First-principles data

formula & method & remark & calculated insulator gap [eV] \\
\hline
a-Ti$_{0.6}$Ga$_{0.4}$O$_{1.8}$ in contact with GaN & dielectric-dependent PBE0 & a learned potential made the glass & 5.156 \\
a-Zr$_{0.8}$Hf$_{0.2}$O$_2$ in contact with GaN & dielectric-dependent PBE0 & a learned potential made the glass & 5.525 \\
a-Hf$_{0.6}$Sc$_{0.4}$O$_{1.8}$ in contact with WSe$_2$ monolayer & dielectric-dependent PBE0 & a learned potential made the glass; this method failed its lab check & 6.074 \\
a-Ti$_{0.8}$La$_{0.2}$O$_{1.16}$N$_{0.5}$ in contact with 4H-SiC & dielectric-dependent PBE0 & a learned potential made the glass & 3.378 \\
amorphous Ge0.9Zn0.1O1.9 on GaN & dielectric-dependent PBE0 & a learned potential made the glass & 6.160 \\
amorphous Ga0.8Mg0.2O1.4 on Si & dielectric-dependent PBE0 & a learned potential made the glass; this method failed its lab check & 4.903 \\
a-Al$_{0.8}$Lu$_{0.2}$O$_{1.5}$ in contact with 4H-SiC & dielectric-dependent PBE0 & a learned potential made the glass & 6.895 \\
a-Sc$_2$O$_3$ in contact with 4H-SiC & dielectric-dependent PBE0 & a learned potential made the glass & 5.78 \\
amorphous Ho0.7Ti0.3O1.2N0.3 on GaN & dielectric-dependent PBE0 & a learned potential made the glass; 4f levels left out & 4.286 \\
a-Ge$_2$Sc$_2$O$_7$ in contact with 4H-SiC & dielectric-dependent PBE0 & a learned potential made the glass & 5.99 \\
a-Si$_{0.9}$La$_{0.1}$O$_{1.67}$N$_{0.19}$ in contact with 4H-SiC & dielectric-dependent PBE0 & a learned potential made the glass & 7.506 \\
a-Zr$_{0.7}$La$_{0.3}$O$_{1.59}$N$_{0.18}$ in contact with 4H-SiC & dielectric-dependent PBE0 & a learned potential made the glass & 4.712 \\
a-Ta$_{0.9}$Ga$_{0.1}$O$_{2.4}$ in contact with 4H-SiC & dielectric-dependent PBE0 & a learned potential made the glass & 5.656 \\
amorphous Ba2Ga2O5 on GaN & dielectric-dependent PBE0 & a learned potential made the glass & 5.118 \\
a-SiO$_2$ in contact with InAlAs$_2$ & dielectric-dependent PBE0 & a learned potential made the glass; this method failed its lab check & 9.830 \\
amorphous Ca0.8B0.2O1.1 on GaN & dielectric-dependent PBE0 & a learned potential made the glass & 5.469 \\